Calculated properties

| Formula | Symmetry | Method | Calculated band gap [eV] |
|---|---|---|---|
| orthorhombic Ag2S3 | Fdd2 | HSE | 1.71 |
| Ca2Pd6As3 | P-62m | HSEsol | 0.00 |